DFT results

Q: What does PET-OMat-S (machine-learned potential) give for MoWTaP3 (P3m1, no. 156)?
A: The unit cell volume is 89.93 Å³ and the number of formula units Z is 1.

Task: estimate the PET-OMat-S (machine-learned potential) result for Al2SrSb2 (R-3m, no. 166).
Answer: unit cell volume (hexagonal axes, 15 atoms) 458.7 Å³

Q: What does r²SCAN+rVV10 give for ScBiO4 (P-1, no. 2)?
A: The conventional cell volume is 226.4 Å³ and the number of atoms in the cell is 18.

Task: estimate the r2SCAN result for K4Ge2SiTe6 (P1, no. 1).
Answer: unit cell volume (13 atoms) 461.2 Å³

Q: What does HSE12 give for Ag2In2SeS3 (C2)?
A: The volume of the conventional unit cell is 408.3 Å³ and the number of formula units Z is 2.

Task: estimate the PBEsol result for In3MgLa3Sr (R3m, no. 160).
Answer: unit-cell volume (hexagonal axes, 24 atoms) 728.0 Å³

Q: What does GFN1-xTB (tight binding) give for Sn3Si5 (P-43m, no. 215)?
A: The unit-cell volume is 204.7 Å³, the number of formula units Z is 1 and the volume per atom is 25.59 Å³.

Q: What does r2SCAN give for AlSbSiO6 (P42nm, no. 102)?
A: The unit cell volume (18 atoms) is 167.9 Å³.